First-principles data

With r²SCAN with HSE06 band edges, we obtain for the V_S defect in Na₂Ba₂UO₂S₄ (P1̄, No. 2) (crystallographic site 2i, (x, y, z) = (0.32, 0.66, 0.82)) (remark: further charges may be stable) a zero phonon line (electron capture at charge +2) of 1.63 eV, a relaxation energy (electron capture at charge +2) of 0.51 eV, a mean phonon energy (electron capture at charge +2) of 38 meV, a lower bound on the Huang Rhys factor (electron capture at charge +2) of 13.5, a classical barrier to nonradiative capture (electron capture at charge +2) of 0.61 eV and an emission peak if radiative (electron capture at charge +2) of 1.12 eV.
Calculations on h-W₂N₃ with r²SCAN+rVV10 yield a reflectance (450 nm) of 41 %, a reflectance (550 nm) of 34 %, a reflectance (633 nm) of 34 % and a reflectance (650 nm) of 34 %.
With HSE06, we obtain for platinum indium fluoride (PtInF₆) (C2/m, No. 12) a theoretical least direct gap of 3.27 eV.
With r²SCAN+rVV10, we obtain for C18H18N2O2 (P-1) a mean Bader basin volume (C) of 10.1 Å³, a mean Bader basin volume (H) of 6.1 Å³, a mean Bader basin volume (O) of 17.8 Å³ and a mean Bader basin volume (N) of 14.5 Å³.
With r²SCAN+U+rVV10, we obtain for radium manganese bromide (Ra₂MnBr₆) (P2₁/c, No. 14) an energy above hull of 6 meV/atom, a density of 5.41 g/cm³ and a formation energy with spin-orbit coupling of -2.082 eV/atom.
Calculations on Hg₃S₂Te (R3m, No. 160) with PET-OMAD-S (machine-learned potential) yield a lowest optical phonon at the zone centre (negative if imaginary) of 16.38 cm⁻¹.
With r²SCAN+rVV10, we obtain for strontium phosphide (Sr₃P₄) (Fdd2, No. 43) (remark: without LO-TO splitting) a top optical phonon of 407 cm⁻¹.
With HSE06, we obtain for Hᵢ migration in Si (q=-1) a migration barrier (in all three dimensions) of 0.46 eV.